Crystal, Symmetry, Functional, Result
TaNb₃VN₅, "Cm, #8", PET-OMat-S (machine-learned potential), unit cell volume (Z = 2) 212.4 Å³
Mg₂CdSe₂Te, "Cmc2₁, #36", GGA-PBEsol, unit cell volume 692.1 Å³; number of atoms in the cell 24